{"formula": "Li2SrTaNbO7", "sg": "Cmcm", "xc": "PBE", "volume of the conventional unit cell [Å³]": 584.7, "number of atoms in the cell": 48, "volume per atom [Å³]": 12.18}
{"formula": "trigonal SnGePb4", "sg": "P3m1", "xc": "LDA", "volume of the conventional unit cell [Å³]": 407.3, "number of formula units Z": 2}
{"formula": "rhombohedral Zr4C3N", "sg": "R-3m", "xc": "PBEsol", "volume of the conventional unit cell (hexagonal axes, 24 atoms) [Å³]": 300.3}
{"formula": "monoclinic MgAl2Nb6C3", "sg": "Cc", "xc": "r²SCAN", "volume of the conventional unit cell (Z = 4) [Å³]": 717.1}
{"formula": "Sc3Ag3MnSe8", "sg": "R-3m", "xc": "PET-OMat-S (machine-learned potential)", "volume of the conventional unit cell (hexagonal axes) [Å³]": 1044, "number of atoms in the cell": 45}
{"formula": "tetragonal Ca3BN3", "sg": "P4/mmm", "xc": "r²SCAN", "volume of the conventional unit cell (Z = 1) [Å³]": 102.0}
{"formula": "monoclinic BaSr5Ga6", "sg": "Cm", "xc": "r2SCAN+SOC", "volume of the conventional unit cell [Å³]": 841.3, "number of formula units Z": 2, "volume per atom [Å³]": 35.06}
{"formula": "tetragonal Ta5Mn4Co", "sg": "P4/mmm", "xc": "PBEsol", "volume of the conventional unit cell (10 atoms) [Å³]": 138.9, "volume per atom [Å³]": 13.89}
{"formula": "tetragonal Ge2W", "sg": "I4/mmm", "xc": "rev-vdW-DF2", "volume of the conventional unit cell [Å³]": 93.88, "number of atoms in the cell": 6}
{"formula": "trigonal CeMo2O8", "sg": "P-3m1", "xc": "r2SCAN+rVV10", "volume of the conventional unit cell (Z = 1) [Å³]": 165.2}
{"formula": "tetragonal RhPdZnGa", "sg": "P4mm", "xc": "r2SCAN+rVV10", "volume of the conventional unit cell [Å³]": 54.37, "number of atoms in the cell": 4}
{"formula": "tetragonal Hf4SiGe3S4", "sg": "I-42m", "xc": "PET-OMAD-S (machine-learned potential)", "volume of the conventional unit cell [Å³]": 401.5, "number of formula units Z": 2}
{"formula": "tetragonal V4CrMn", "sg": "P4/mmm", "xc": "HSEsol", "volume of the conventional unit cell (Z = 1) [Å³]": 71.00, "volume per atom [Å³]": 11.83}
{"formula": "tetragonal BaTa4O6", "sg": "P4/mmm", "xc": "r²SCAN", "volume of the conventional unit cell (11 atoms) [Å³]": 143.6}
{"formula": "BaRhAg2", "sg": "R-3m", "xc": "HSE03+SOC", "volume of the conventional unit cell (hexagonal axes, Z = 3) [Å³]": 307.9}
{"formula": "monoclinic NbWMo", "sg": "C2/m", "xc": "r²SCAN", "volume of the conventional unit cell [Å³]": 196.9, "number of formula units Z": 4}
{"formula": "hexagonal WMoTe4", "sg": "P-6m2", "xc": "optB86b-vdW", "volume of the conventional unit cell [Å³]": 153.6, "number of formula units Z": 1}
{"formula": "tetragonal KNbO2S", "sg": "P4mm", "xc": "PBE", "volume of the conventional unit cell [Å³]": 94.77, "number of formula units Z": 1}
{"formula": "Hg7S4Se3", "sg": "R3m", "xc": "PBEsol+D3(BJ)", "volume of the conventional unit cell (hexagonal axes, 42 atoms) [Å³]": 1081}
{"formula": "triclinic CaMgP2Se6", "sg": "P-1", "xc": "r2SCAN+rVV10", "volume of the conventional unit cell (20 atoms) [Å³]": 474.8}
{"formula": "tetragonal Ba2PbTiO6", "sg": "P4mm", "xc": "r²SCAN", "volume of the conventional unit cell [Å³]": 144.3, "number of formula units Z": 1}
{"formula": "Cs2InCrI5Cl", "sg": "I4mm", "xc": "PBEsol", "remark": "not the ground state", "volume of the conventional unit cell (20 atoms) [Å³]": 773.7}
{"formula": "tetragonal TiIn2", "sg": "I4/mmm", "xc": "r²SCAN", "volume of the conventional unit cell (6 atoms) [Å³]": 126.8}
{"formula": "cubic YPd4Ag", "sg": "F-43m", "xc": "WC", "volume of the conventional unit cell [Å³]": 411.9, "number of formula units Z": 4}
{"formula": "orthorhombic PtSn4", "sg": "Ccce", "xc": "PBEsol", "volume of the conventional unit cell (20 atoms) [Å³]": 469.7}
{"formula": "monoclinic TbLuBr3", "sg": "C2/m", "xc": "r2SCAN+rVV10", "volume of the conventional unit cell (20 atoms) [Å³]": 569.6}
{"formula": "monoclinic Cs2K2Cd2Te3Se", "sg": "C2", "xc": "PET-OMAD-S (machine-learned potential)", "volume of the conventional unit cell (20 atoms) [Å³]": 752.4, "volume per atom [Å³]": 37.62}
{"formula": "beta-MoB", "xc": "PET-MAD-S 1.6 (machine-learned potential)", "volume of the conventional unit cell [Å³]": 82.52, "number of atoms in the cell": 8}
{"formula": "orthorhombic Sc3Se2S", "sg": "Cmcm", "xc": "SevenNet-l3i5 (machine-learned potential)", "volume of the conventional unit cell [Å³]": 477.5, "number of formula units Z": 4, "volume per atom [Å³]": 19.90}
{"formula": "orthorhombic FeNi2", "sg": "Immm", "xc": "r²SCAN", "volume of the conventional unit cell (6 atoms) [Å³]": 65.70}
{"formula": "trigonal La3Y2LuO9", "sg": "P3m1", "xc": "r²SCAN", "volume of the conventional unit cell [Å³]": 222.3, "number of atoms in the cell": 15}
{"formula": "orthorhombic YScGa4", "sg": "Immm", "xc": "r²SCAN", "volume of the conventional unit cell [Å³]": 236.5, "number of atoms in the cell": 12}